{"compound": "tetragonal NiIrGa2", "space_group": "P4/mmm, #123", "method": "r2SCAN meta-GGA", "electron occupation of the 3d subshell per nickel atom": 8.9, "centre of gravity of the occupied Ni 3d states with respect to the Fermi energy [eV]": -2.25, "electron occupation of the 5d subshell per iridium atom": 8.1, "centre of gravity of the occupied Ir 5d states with respect to the Fermi energy [eV]": -3.48, "electron occupation of the 4s subshell per gallium atom": 1.0, "centre of gravity of the occupied Ga 4s states with respect to the Fermi energy [eV]": -8.32}